DFT results

- Mg5Se2Te3 (I-4m2), +0.8% uniaxial strain along [001]: DFT (LDA) E_strain 0.173 meV per atom, tension-positive uniaxial stress 0.173 GPa
- Ni6Fe6CoMn3 (I4mm), -1.5% uniaxial strain along [001]: MEAM (force field) E_strain 0.993 meV per atom, tension-positive uniaxial stress -1.792 GPa
- Ba2WO5 (Pnma), +3% uniaxial strain along [001], other dimensions held: DFT-r2SCAN E_strain 6.303 meV per atom, tension-positive uniaxial stress 4.096 GPa
- beta-BeO, +2% biaxial strain in the (110) plane, other dimensions held: Tersoff (force field) (remark: doubtful: the cell isn't fully relaxed) E_strain 9.171 meV per atom, mean biaxial stress (tension positive) 8.636 GPa
- Sc2GaAlN4 (I-4), +2.4% biaxial strain in the (001) plane, other dimensions held: DFT-PBEsol E_strain 14.74 meV per atom, mean biaxial stress (tension positive) 7.847 GPa
- Hf2N2S (Immm), -3.6% uniaxial strain along [010]: DFT-r2SCAN E_strain 17.05 meV per atom, tension-positive uniaxial stress -8.964 GPa
- C40 NbSi2, -1.5% biaxial strain in the (10-10) plane: PET-OMat-S (machine-learned potential) E_strain 8.858 meV per atom, mean biaxial stress (tension positive) -6.508 GPa
- alpha-rhombohedral B, +1.5% uniaxial strain along [11-20], other dimensions held: PET-OMAD-S (machine-learned potential) E_strain 2.233 meV per atom, tension-positive uniaxial stress 6.656 GPa
- ordered Ge0.125Si0.875 (I-42m), +1% biaxial strain in the (001) plane: Tersoff (force field) E_strain 1.782 meV per atom, mean biaxial stress (tension positive) 1.394 GPa
- GaCd2AgSe4 (Cm), +2% biaxial strain in the (010) plane, other dimensions held: BLYP E_strain 6.088 meV per atom, mean biaxial stress (tension positive) 1.555 GPa
- MgNaRbO2 (C2/c), +3% biaxial strain in the (001) plane, other dimensions held: r2SCAN+D3(BJ) E_strain 10.98 meV per atom, mean biaxial stress (tension positive) 3.486 GPa
- ordered AlP0.5As0.5 (R3m), -2.4% biaxial strain in the (10-10) plane, other dimensions held: GFN1-xTB (tight binding) E_strain 13.43 meV per atom, mean biaxial stress (tension positive) -4.425 GPa
- ordered TaW0.8Mo0.2 (P4/mmm), +1.5% uniaxial strain along [110]: PET-MAD-S 1.6 (machine-learned potential) E_strain 1.701 meV per atom, tension-positive uniaxial stress 2.288 GPa
- cubic AlP, -2.4% biaxial strain in the (111) plane, other dimensions held: GFN1-xTB (tight binding) E_strain 14.13 meV per atom, mean biaxial stress (tension positive) -4.691 GPa
- SnSi6C (P-42m), -2.4% biaxial strain in the (001) plane: HSEsol E_strain 13.19 meV per atom, mean biaxial stress (tension positive) -5.015 GPa
- MoW5Nb (Fmm2), +2% biaxial strain in the (010) plane: DFT-r2SCAN (remark: doubtful) E_strain 19.10 meV per atom